Simulation summary

Task: estimate the r²SCAN+SOC result for molybdenum replacing tantalum in TaAu5 (No. 38) (sublattice concentration 1/6) (remark: doubtful: it includes the strain energy of another functional's geometry).
Answer: energy of substitution 0.8 eV

Q: What does SevenNet-0 (machine-learned potential) give for zinc replacing aluminum (site 3 of 5) in InGa2Al5P8 (No. 6) (sublattice concentration 1/10)?
A: The energy of substitution is 0.9 eV.

Q: What does DFT-r2SCAN give for silicon replacing aluminum (site 2 of 3) in La2PtPd3Al4 (No. 115) (sublattice concentration 1/16)?
A: The energy of substitution is -0.1 eV.

Q: What does DFT-r2SCAN give for bismuth replacing antimony in MgPd2Sb (No. 225) (sublattice concentration 1/8)?
A: The energy of substitution is 0.5 eV.

Task: estimate the SOGGA result for silicon replacing tellurium (3-fold site) in β-arsenic telluride (sublattice concentration 1/21) (remark: doubtful: it includes the strain energy of another functional's geometry).
Answer: energy of substitution 1.4 eV

Q: What does r²SCAN+SOC give for bismuth replacing silicon in MgLaRhSi2 (No. 119) (sublattice concentration 1/10)?
A: The energy of substitution is 0.6 eV.

Task: estimate the DFT-HSE06 result for I substituting for Se in La3Se4 (I-43d) (1 in 16).
Answer: energy of substitution 2.0 eV

Task: estimate the r²SCAN+D3(BJ) result for lithium replacing zinc in MgZnGa (No. 187) (sublattice concentration 1/12) (remark: doubtful: the cell's symmetry or starting geometry may have kept it from a lower structure).
Answer: energy of substitution -0.4 eV

Q: What does DFT (LDA) give for calcium replacing barium in BaLa2ZnO5 (No. 140) (sublattice concentration 1/4) (remark: doubtful: it includes the strain energy of another functional's geometry)?
A: The energy of substitution is 0.8 eV.

Q: What does r²SCAN+rVV10 give for Y substituting for Ba in tetragonal BaTiO3 (P4mm) (1 in 8)?
A: The energy of substitution is -0.3 eV.

Task: estimate the GAM result for tellurium replacing iodine (3-fold site) in strontium iodide (No. 61) (sublattice concentration 1/16) (remark: doubtful: it includes the strain energy of another functional's geometry).
Answer: energy of substitution 2.1 eV

Q: What does PET-OMat-S (machine-learned potential) give for Fe substituting for Rh (site 1 of 2) in MoRh2 (Pnma) (1 in 16)?
A: The energy of substitution is 0.7 eV.

Q: What does r²SCAN+rVV10 give for tin replacing iron in LiFeW2O8 (No. 15) (sublattice concentration 1/4) (remark: not the ground state; doubtful: it includes the strain energy of another functional's geometry)?
A: The energy of substitution is -0.4 eV.

Task: estimate the DFT-PBEsol result for Na substituting for Ti in geikielite (MgTiO3) (R-3) (1 in 8).
Answer: energy of substitution 11.2 eV

Q: What does MS-B86bl give for Cd substituting for Mg in Mg3Co4Si4 (I-43m) (1 in 12) (remark: doubtful: it includes the strain energy of another functional's geometry)?
A: The energy of substitution is 0.8 eV.

Q: What does DFT-r2SCAN give for aluminum replacing silicon in palladium silicide (No. 129) (sublattice concentration 1/8)?
A: The energy of substitution is -0.5 eV.

Task: estimate the LAK result for S substituting for Se in CrSeI (P21/m) (1 in 8) (remark: doubtful: it includes the strain energy of another functional's geometry).
Answer: energy of substitution -0.3 eV

Task: estimate the DFT (LDA) result for niobium replacing zirconium in ZrRh3Zn2 (No. 164) (sublattice concentration 1/6) (remark: doubtful: it includes the strain energy of another functional's geometry).
Answer: energy of substitution 0.9 eV

Q: What does DFT-PBEsol give for P substituting for S (site 2 of 3) in a sheet of Sn2S3Te (1 in 18)?
A: The energy of substitution is 1.4 eV.

Q: What does PET-OMAD-S (machine-learned potential) give for mercury replacing aluminum (site 1 of 4) in CuAl3 (No. 166) (sublattice concentration 1/24)?
A: The energy of substitution is 0.6 eV.

Task: estimate the DFT-PBEsol result for cadmium replacing gold in antiperovskite rubidium auride oxide (No. 221) (sublattice concentration 1/7).
Answer: energy of substitution 0.9 eV

Q: What does N12 give for arsenic replacing antimony in Ga4SnSb2Se (No. 121) (sublattice concentration 1/10) (remark: doubtful: it includes the strain energy of another functional's geometry)?
A: The energy of substitution is -0.3 eV.

Task: estimate the DFT-HSE06 result for lithium replacing gold in Nb3Au2 (No. 139) (sublattice concentration 1/10).
Answer: energy of substitution 0.5 eV

Task: estimate the r²SCAN+D3(BJ) result for chlorine replacing selenium (site 4 of 10) in Nb3Se5 (No. 1) (sublattice concentration 1/30) (remark: doubtful: it includes the strain energy of another functional's geometry).
Answer: energy of substitution 0.3 eV

Q: What does DFT-PBEsol give for Ti substituting for Sn in L12 Pt3Sn (Pm-3m) (1 in 8)?
A: The energy of substitution is -1.9 eV.

Task: estimate the SevenNet-0+D3(BJ) (machine-learned potential) result for platinum replacing silicon in silica (No. 122) (sublattice concentration 1/16).
Answer: energy of substitution 9.7 eV

Task: estimate the vdW-DF2 result for gallium replacing zinc in AuCu2Zn (No. 25) (sublattice concentration 1/8) (remark: doubtful: it includes the strain energy of another functional's geometry).
Answer: energy of substitution 0.3 eV

Task: estimate the DFT-PBEsol result for cadmium replacing magnesium in Mg3La4 (No. 65) (sublattice concentration 1/12).
Answer: energy of substitution -0.5 eV

Q: What does DFT-HSE06 give for germanium replacing tin in Ag5InSn (No. 123) (sublattice concentration 1/4) (remark: doubtful)?
A: The energy of substitution is 0.3 eV.

Q: What does r²SCAN+D3(BJ) give for vanadium replacing aluminum in FeSi-type PtAl (sublattice concentration 1/32)?
A: The energy of substitution is 1.7 eV.

Task: estimate the rSCAN result for Sb substituting for Ge (8-fold site) in Ca5Ge3 (I4/mcm) (1 in 12) (remark: doubtful: it includes the strain energy of another functional's geometry).
Answer: energy of substitution -1.5 eV

Q: What does DFT-PBEsol give for antimony replacing tellurium in bismuth oxytelluride (No. 139) (sublattice concentration 1/5)?
A: The energy of substitution is 1.4 eV.